DFT results

formula	space group	case	functional	result
LaCu4Al6	Pbam	-	DFT-r2SCAN	total magnetic moment per atom 0.00 Bohr magnetons per atom
rhombohedral Ge13Si	No. 146	P dopant on a Ge site (P_{Ge}) (site 1 of 5), 3.85% P	DFT-PBEsol	theoretical HOMO-LUMO gap 0.000 eV